| crystal | symmetry | theory | remark | result |
|---|---|---|---|---|
| CeZrN2Te | P21/m | DFT (r2SCAN) | - | unit-cell volume 200.4 Å³; number of atoms in the cell 10 |
| InGaN2 | R-3m, #166 | DFT-PBEsol | - | unit-cell volume (hexagonal axes) 131.5 Å³; number of atoms in the cell 12 |
| YFe2S6 | P-31m, #162 | DFT-PBEsol | - | unit-cell volume 155.3 Å³; number of formula units Z 1; volume per atom 17.25 Å³ |
| CoNiO2 | P2/m, #10 | PET-OMat-S (machine-learned potential) | doubtful | unit-cell volume (4 atoms) 38.55 Å³; volume per atom 9.637 Å³ |
| SiGe | I-4m2, #119 | DFT-PBEsol | - | unit-cell volume 255.7 Å³; number of formula units Z 6 |
| HfTiAl2 | Cmmm | PET-OMat-S (machine-learned potential) | - | unit-cell volume 140.1 Å³; number of atoms in the cell 8; volume per atom 17.51 Å³ |
| CaWN2 | P63/mmc | r2SCAN+rVV10 | - | unit-cell volume (Z = 2) 89.12 Å³; volume per atom 11.14 Å³ |
| AlPaBr6Cl2 | C2, #5 | DFT (r2SCAN) | - | unit-cell volume (20 atoms) 725.0 Å³ |
| CaZr2Ru2 | I4/mmm | DFT (r2SCAN) | - | unit-cell volume 220.3 Å³; number of atoms in the cell 10 |
| ScSi3N5 | I4/m, #87 | DFT (r2SCAN) | - | unit-cell volume 839.5 Å³; number of formula units Z 8 |
| TiNb3W3Al | R3, #146 | DFT-PBEsol | - | unit-cell volume (hexagonal axes, Z = 3) 391.2 Å³ |
| NiFe | Pm-3m | DFT-PBEsol | - | unit-cell volume (2 atoms) 22.11 Å³ |